r²SCAN gives WRu₂O₆ [#14] a net magnetic moment of 1.00 μB/formula unit.

r2SCAN+rVV10 gives Cs₃OBr [#194] a net magnetic moment of 0.00 μB/formula unit.

PBEsol+U gives CoNdAsO [#129] a magnetic moment of 3.54 μB per formula unit.

SCAN gives RhCr [#221] (remark: another spin order may be lower) a magnetic moment per formula unit of 3.18 μB.

HSE gives MnCr₂TiO₈ [#8] (remark: another spin order may be lower) a M_tot of 7.00 μB per formula unit.

r²SCAN predicts that BiPbSbTe [#160] has a net moment of 0.00 μB/formula unit.

r2SCAN+rVV10 gives BPSe₂S₂ [#5] a total magnetic moment per formula unit of 0.00 μB.

r²SCAN predicts that V₄LaBaAs₄ [#123] has a total spin moment of 0.00 μB per formula unit.

r²SCAN predicts that Co₂LaH₆ [#65] has a magnetic moment of 0.00 μB/formula unit.

r²SCAN gives WNb₅Sb₂ [#134] a net moment of 0.00 μB/formula unit.

r²SCAN predicts that MnRbTe₂ [#119] has a net magnetic moment of 4.0 μB per formula unit.

GGA-PBE predicts that Mn₂PrSiC [#63] (remark: 4f moments left out) has a magnetic moment of 2.88 μB per formula unit.

GGA-PBEsol gives SnAlCo₄Mn₂ [#166] a total spin moment of 9.04 μB/formula unit.

r²SCAN gives silver perrhenate [#84] a total magnetic moment of 0.00 μB/formula unit.

PBE0 gives Ba(C₂H₂O₄)(C₂O₄)·2H₂O [#15] a magnetic moment of 0.00 μB/formula unit.

GGA-PBEsol gives barium cobalt tantalate [#164] (remark: other calculations of this phase find no net moment) a M_tot of 3.0 μB per formula unit.

r²SCAN gives MgS [R3m] a magnetic moment of 0.00 μB/formula unit.

RPBE predicts that CoCu [P-6m2] has a net moment m per formula unit of 1.59 Bohr magnetons.

GGA-PBE gives VWS₂Se₂ [#156] (remark: another spin order may be lower) a net moment m per formula unit of 0.77 Bohr magnetons.

vdW-DF3-opt2 gives Zn₂Rb₂O₃ [#14] a magnetic moment of 0.00 μB/formula unit.

r²SCAN predicts that Pd₃Fe [#59] has a total magnetic moment per formula unit of 4.2 μB.

r²SCAN predicts that Ga₁₁CrNb₁₈ [#5] has a total spin moment of 0.00 μB/formula unit.

r2SCAN+rVV10 predicts that NbCs₂Te₃ [#63] has a M_tot of 1.00 μB per formula unit.

HSE gives La2Sn2O7 [Fd-3m] a net moment m per formula unit of 0.00 Bohr magnetons.